Computed values

Crystal, Symmetry, Functional, Remark, Result
Rb2AuCdO, P21/m, r2SCAN+rVV10, -, volume of the unit cell (Z = 2) 271.2 Å³; volume per atom 27.12 Å³
BiO3Ti, R3m, SevenNet-0 (machine-learned potential), -, "volume of the conventional unit cell (hexagonal axes, Z = 3) 196.6 Å³"
TaTi2W3, P3m1, rVV10, -, unit-cell volume 100.5 Å³; number of atoms in the cell 6
cubic zirconium trialuminide, -, WC, -, unit-cell volume (4 atoms) 67.76 Å³
Cu5InTe, P4/mmm, hybrid DFT (HSE06), -, volume of the unit cell 114.1 Å³; number of atoms in the cell 7
Pt3S2SeOTe2, Cm, DFT (r2SCAN), doubtful: it relaxed to a cell whose proportions differ from the given one's by over 8%, volume of the unit cell (Z = 2) 391.5 Å³
Ag2CuNi, C2/m, PET-OMat-S (machine-learned potential), -, volume of the unit cell 116.4 Å³; number of atoms in the cell 8
AlAuNb, P63/mmc, DFT-PBEsol, -, volume of the conventional unit cell 98.55 Å³; number of formula units Z 2
mercuric sulfide, P63mc, rVV10, -, unit cell volume 327.8 Å³; number of atoms in the cell 12
GaInPSb, Pmm2, PET-OMAD-S (machine-learned potential), -, unit cell volume 213.6 Å³; number of formula units Z 2
C2HoW, Pnma, DFT (r2SCAN), -, volume of the conventional unit cell (Z = 4) 205.3 Å³
Ge2PbSi4Sn5, P1, DFT (r2SCAN), -, unit cell volume 335.3 Å³; number of atoms in the cell 12